According to isotropic Eliashberg theory in r2SCAN, β-brass (CuZn) (space group Pm-3m) has a T$_c$ (isotropic Migdal–Eliashberg) of 0.0 K. At the isotropic Eliashberg theory in r2SCAN level, Nb$_3$Mg$_4$Y (space group P4/mmm) (spin-orbit: if heavy) shows a T$_c$ (isotropic Migdal–Eliashberg) of 1.7 K. At the isotropic Eliashberg theory in r2SCAN level, Sc$_3$KSe$_4$ (space group P6$_3$/mmc) shows a T$_c$ (isotropic Migdal–Eliashberg) of 2.5 K. According to isotropic Eliashberg theory in r2SCAN, LiCdIn2 (space group P4/mmm) (spin-orbit: if heavy) has a T$_c$ (isotropic Migdal–Eliashberg) of 1.3 K.